formula	space group	case	method	remark	result
MgNbIr2	P4/mmm	-	r2SCAN meta-GGA	-	Fermi-level density of states g(E$_{F}$) in the presence of SOC 0.67 per eV per atom; atomization energy per atom with SOC 5.74 eV per atom
MoCoB	Pnma	-	r2SCAN + spin-orbit coupling	The undoped crystal's own electrons and holes change the coefficient by 10 μV/K or more up to 10²¹ per cm³ at 300 K, up to 10²¹ at 600 K and up to 10²¹ at 900 K, and the second set's often at heavier doping and lower temperature too. Those values hang on the overlap, and on giving electrons and holes the same relaxation time. r2SCAN can close a real gap. HSE06 gives these bands no gap	intrinsic Seebeck coefficient at 300 K with DOS scattering 7 μV K⁻¹; intrinsic Seebeck coefficient at 600 K with DOS scattering 4 μV K⁻¹; intrinsic Seebeck coefficient at 900 K with DOS scattering -1 μV K⁻¹
cubic TaMnCoAl	F$\bar{4}$3m, No. 216	at a pressure of 1.5 GPa	DFT (PBEsol)	-	mean atomic volume 12.6 Å^3/atom
2H-MoS2	P63/mmc	O on S's site next to a vacancy of Mo	HSE06 hybrid DFT	-	pairing energy (isolated defects minus complex) for (O$_\text{S}$-V$_\text{Mo}$)$^{0}$ from O$_\text{S}^{0}$ + V$_\text{Mo}^{0}$ 0.49 eV; pairing energy (isolated defects minus complex) for (O$_\text{S}$-V$_\text{Mo}$)$^{1-}$ from O$_\text{S}^{0}$ + V$_\text{Mo}^{1-}$ 0.49 eV; pairing energy (isolated defects minus complex) for (O$_\text{S}$-V$_\text{Mo}$)$^{2-}$ from O$_\text{S}^{0}$ + V$_\text{Mo}^{2-}$ 0.54 eV
Ca2YBiO6	R3	electrons	r2SCAN + spin-orbit coupling	-	maximum power factor divided by relaxation time at 300 K with a Seebeck coefficient magnitude of at least 100 μV/K 11 ×10¹⁰ W/(m K² s)
tetragonal ThGa$_{2}$	I4$_{1}$/amd, No. 141	conduction electrons	r2SCAN + spin-orbit coupling	The undoped crystal's own electrons and holes change the coefficient by 10 μV/K or more up to 10²⁰ per cm³ at 300 K, up to 10²¹ at 600 K and up to 10²¹ at 900 K, and the second set's often at heavier doping and lower temperature too. Those values, of which some even have their sign reversed, hang on the overlap, and on giving electrons and holes the same relaxation time. r2SCAN can close a real gap. HSE06 gives these bands no gap	absolute Seebeck coefficient S(T = 600 K) at doping level N = 1e+18 cm⁻³ 5 μV K⁻¹; absolute Seebeck coefficient S(T = 600 K) at doping level N = 1e+19 cm⁻³ 3 μV K⁻¹; absolute Seebeck coefficient S(T = 600 K) at doping level N = 1e+20 cm⁻³ -24 μV K⁻¹; absolute Seebeck coefficient S(T = 600 K) at doping level N = 1e+21 cm⁻³ -93 μV K⁻¹
film of rhombohedral sodium bismuthate (0001) on hexagonal aluminum nitride (11$\bar{2}$0)	-	-	r2SCAN+rVV10 with HSE06 band edges	-	valence band offset E$_{v}$(NaBiO$_{3}$) − E$_{v}$(AlN) -1.78 eV; conduction band offset E$_{c}$(NaBiO$_{3}$) − E$_{c}$(AlN) -4.79 eV
rhombohedral Mn$_{4}$Co$_{8}$Al$_{3}$Ge	R$\bar{3}$m, No. 166	-	r2SCAN meta-GGA	-	elastic modulus c$_{11}$ 389 GPa; elastic modulus c$_{12}$ 122 GPa; elastic modulus c$_{13}$ 90.0 GPa; elastic modulus c$_{33}$ 422 GPa; elastic modulus c$_{44}$ 102 GPa; elastic modulus c$_{14}$ 43.8 GPa